Calculated properties

formula, symmetry, system, theory, remark, result
Sc₄Bi₂N, No. 139, -, r²SCAN, -, average QTAIM atomic volume of Sc 12.4 Å^3; average QTAIM atomic volume of Bi 42.0 Å^3; average QTAIM atomic volume of N 14.5 Å^3
YPd14Sn, P4/mmm, -, r²SCAN, -, Y 4d partial density of states at the Fermi level per eV per Y atom 0.18; Pd 4d partial density of states at the Fermi level per eV per Pd atom 0.95; Sn 5s partial density of states at the Fermi level per eV per Sn atom 0.11; Sn 5p partial density of states at the Fermi level per eV per Sn atom 0.40
KMn(CN)₃, No. 14, -, r²SCAN, -, energy above hull (E_hull) 138 meV/atom; energy of cohesion 5.37 eV per atom; density ρ 2.28 g/cm^3
YMgZn₂Ga₂, No. 164, -, r²SCAN, -, absorptive part ε_2 of the interband dielectric function averaged from 800 to 2500 nm 19
Pb(001)/MoSi₂(110) interface, -, -, r2SCAN+rVV10, -, "ideal work of separation 1.41 J/m2; min(W_sep, 2γ_metal) 0.93 J/m2; wetting angle 0 degrees; equilibrium interface separation d_eq 2.58 Å"
CaGe, Cmcm, on the lattice of CaSn, GGA-PBEsol, -, mean nearest-neighbor separation 3.000 Å; ⟨d⟩ from the Ge site to its 9 NNs 3.179 Å
EuIn, No. 123, -, r²SCAN, -, modulus of rigidity (G) 20.6 GPa; tensile modulus 52.2 GPa; Poisson ratio 0.27; density ρ 7.25 g/cm^3; B 37.3 GPa; universal anisotropy factor A_U 3.0
Ca2FeCuAs2, P-6m2, -, r²SCAN, -, maximum local magnetic moment 2.62 μB; magnetization 0.00 T; absolute DOS spin polarization at E_F 0.00 %; E(lowest non-FM order) − E(FM) -128 meV per magnetic atom
ordered AgIn₀.₅Ga₀.₅S₂, No. 82, -, r2SCAN + SOC, "The undoped crystal's own electrons and holes change the coefficient by 10 μV/K or more up to 10¹⁸ per cm³ at 900 K, and the second set's often at heavier doping and lower temperature too. Those values hang on the gap, and on giving electrons and holes the same relaxation time. r2SCAN usually makes a gap too narrow. HSE06 gives these bands a gap of 1.83 eV", thermoelectric power of the undoped crystal at 600 K -752 μV K⁻¹; thermoelectric power of the undoped crystal at 900 K -512 μV K⁻¹
BaIn₂, No. 74, -, HSE06 + SOC, -, intrinsic a-axis thermopower at 300 K -8 μV K⁻¹; intrinsic a-axis thermopower at 600 K -14 μV K⁻¹; intrinsic a-axis thermopower at 900 K -15 μV K⁻¹; intrinsic Seebeck coefficient along the b axis at 300 K 4 μV K⁻¹; intrinsic Seebeck coefficient along the b axis at 600 K 9 μV K⁻¹; intrinsic Seebeck coefficient along the b axis at 900 K 12 μV K⁻¹
amorphous 42.6Al₂O₃–27.9HfO₂–12.4La₂O₃–17.1TiO₂ (mol%), -, -, r2SCAN+rVV10, a learned potential made the glass, density ρ 5.23 g/cm^3
Ti4GaC2Sb, P-6m2, -, r²SCAN, -, "real relative permittivity (n² − k²) at 633 nm -3.1; optical dielectric constant (imaginary part, 633 nm) 18"
CrGeWO₆, No. 102, "(110) surface plane, terminated by 3 O, with Cr₂Ge₂W₂O₆ beneath", r2SCAN+U, -, "O surface-atom displacement along the outward normal, referenced to the slab center 0.04 Å"
As2TeSe2, C2/m, "Se vacancy, site 4i at 0.14 0 0.97", r2SCAN+rVV10 with HSE06 band edges, "further charges may be stable; The perfect crystal gains by a distortion that a defect or a carrier set off in another calculation, so it is probably unstable at 0 K, and these numbers are for the undistorted form", ZPL energy for electron capture by the +1 charge state 0.64 eV; relaxation energy for electron capture in charge state +1 0.41 eV; mean phonon energy E_ph for capture of an electron by the +1 charge state 14 meV; lower bound on the HR factor for electron capture at charge +1 29.0; configuration-coordinate crossing-point barrier for electron capture by the +1 charge state 0.03 eV
Rb3Zn4GaF12, I4mm, -, HSE, -, theoretical band-gap energy (incl. SOC) 5.50 eV
Y₂MgCrO₆, No. 2, -, r2SCAN+U, -, compression modulus 165 GPa